DFT results

Task: estimate the r2SCAN result for In3BNP3 in #8.
Answer: average In nearest-neighbor distance 2.248 Å